Calculated properties

crystal, space group, case, method, maximum atomic moment m_max within r²SCAN+U+V [Bohr magnetons]
Ga2CrS2Cl2, Cm, element: Cr, r2SCAN+U+V (U and V by linear response), 3.52
thiospinel zinc thiochromite, -, element: Cr, r2SCAN+U+V (U and V by linear response), 3.03